DFT results

Calculations on CsRbBr2F2 [I4mm] with r2SCAN yield a unit-cell volume of 347.5 Å³ and a number of atoms in the cell of 12.

Calculations on NdHfAl2 [P-3m1] with r2SCAN yield a cell volume (16 atoms) of 349.9 Å³.

With HSE06, we obtain for Co2NiCuAl4 [Pmm2] a volume of the conventional unit cell of 93.91 Å³ and a number of atoms in the cell of 8.

Calculations on InGa2Bi3 [I-4m2] with SG4 yield a volume of the conventional unit cell (12 atoms) of 403.4 Å³.

With LDA, we obtain for Zr2ScRu3P3 [Amm2] a unit cell volume of 263.7 Å³ and a number of atoms in the cell of 18.

With r2SCAN, we obtain for AcPdO3 [Pnma] a volume of the conventional unit cell (20 atoms) of 271.0 Å³.

Calculations on B2 GaCo with PBE yield a volume of the unit cell (Z = 1) of 23.93 Å³ and a volume per atom of 11.97 Å³.

With SOGGA, we obtain for Ca2IrZn6 [P-3m1] a unit cell volume of 155.3 Å³ and a number of atoms in the cell of 9.

Calculations on zinc(II) oxide [F-43m] with r2SCAN yield a unit cell volume (Z = 4) of 94.32 Å³ and a volume per atom of 11.79 Å³.

With r2SCAN, we obtain for Ti5Pd [Cmmm] a cell volume (12 atoms) of 197.6 Å³.

With HSE06, we obtain for Cu4Sn2S2TeSe3 [P1] a unit cell volume of 280.1 Å³, a number of formula units Z of 1 and a volume per atom of 23.34 Å³.

Calculations on NbIr [P4/mmm] with r2SCAN yield a cell volume (2 atoms) of 31.71 Å³.

Calculations on Na2LiS3 [Amm2] with PBEsol yield a cell volume V (24 atoms) of 483.2 Å³.

Calculations on Ba2SnTiO6 [P4/mmm] with PET-MAD-S 1.6 (machine-learned potential) yield a unit cell volume of 134.5 Å³, a number of formula units Z of 1 and a volume per atom of 13.45 Å³.

With r2SCAN, we obtain for BaFe2Se4 [I422] a volume of the unit cell of 393.3 Å³ and a number of atoms in the cell of 14.

Calculations on BaTiO [P-1] with r2SCAN yield a volume of the unit cell (Z = 8) of 632.2 Å³.

With r2SCAN, we obtain for TiTaC [P-1] a volume of the conventional unit cell (6 atoms) of 80.76 Å³.

With r2SCAN, we obtain for CdZn2O3 [P3m1] a cell volume (Z = 1) of 79.57 Å³.

With revTPSS, we obtain for VSn2 [P6_222] (remark: doubtful) a volume of the conventional unit cell (Z = 3) of 172.3 Å³.

With r2SCAN, we obtain for W2Co3Si [P6_3/mmc] a cell volume V of 141.8 Å³ and a number of atoms in the cell of 12.

With r2SCAN, we obtain for NaSiBO4 [P6_3] a unit cell volume (Z = 6) of 429.7 Å³.

Calculations on GaAl5P5As [Cm] with rVV10 yield a volume of the unit cell of 514.9 Å³ and a number of atoms in the cell of 24.

Calculations on FrCu2IBr2 [P2_1/m] with r2SCAN+rVV10 yield a unit cell volume of 364.7 Å³ and a number of atoms in the cell of 12.

Calculations on NaAlCr2O8 [C2/m] with r2SCAN yield a volume of the unit cell of 306.0 Å³ and a number of formula units Z of 2.